With r2SCAN+SOC, we obtain for Ti2Rh [I4/mmm] a unit cell volume (Z = 2) of 91.23 Å³.
With r2SCAN+rVV10, we obtain for ordered TiSe1.5Te0.5 [P3m1] a volume of the conventional unit cell of 143.6 Å³, a number of atoms in the cell of 6 and a volume per atom of 23.93 Å³.
With PBE+U, we obtain for MnSiO3 [P21/c] a conventional cell volume (Z = 8) of 486.0 Å³.
With vdW-DF2, we obtain for Nb2MoGe2 [P4/mbm] a cell volume (Z = 2) of 175.7 Å³ and a volume per atom of 17.57 Å³.
With DFT (PBE), we obtain for Zn3S2Se [P3m1] a conventional cell volume of 127.8 Å³ and a number of atoms in the cell of 6.
Calculations on C3H12CuN2O9S [P-1] with r2SCAN+rVV10 yield a unit cell volume of 502.9 Å³, a number of atoms in the cell of 56 and a volume per atom of 8.980 Å³.
With DFT (r2SCAN), we obtain for Y2Au6Cd [Immm] a conventional cell volume of 364.5 Å³ and a number of atoms in the cell of 18.
With r2SCANh, we obtain for AgAsSe2 [R-3m] a unit-cell volume (hexagonal axes) of 257.0 Å³ and a number of atoms in the cell of 12.
Calculations on hexagonal WC with PET-OMAD-S (machine-learned potential) yield a conventional cell volume (2 atoms) of 20.63 Å³.
Calculations on ZrAsSe [Immm] with r2SCAN+rVV10 yield a unit cell volume of 244.9 Å³ and a number of formula units Z of 4.
With DFT (r2SCAN), we obtain for Al2SnO5 [P2/m] a cell volume V (8 atoms) of 92.48 Å³ and a volume per atom of 11.56 Å³.
With optB88-vdW, we obtain for ordered K0.5Na0.5F [P4/mmm] a cell volume V of 65.76 Å³ and a number of atoms in the cell of 4.
Calculations on Tc4Fe2AlGe [R-3m] with DFT (PBE) yield a unit cell volume (hexagonal axes, 24 atoms) of 325.7 Å³ and a volume per atom of 13.57 Å³.
With DFT (PBEsol), we obtain for Ag4S3O3 [P1] a unit-cell volume of 161.5 Å³ and a number of formula units Z of 1.
Calculations on LiAg2 [P2/m] with SevenNet-l3i5 (machine-learned potential) yield a cell volume V (Z = 2) of 100.7 Å³ and a volume per atom of 16.78 Å³.
Calculations on InAl2P2As [P3m1] with DFT (r2SCAN) yield a volume of the conventional unit cell of 137.6 Å³, a number of formula units Z of 1 and a volume per atom of 22.94 Å³.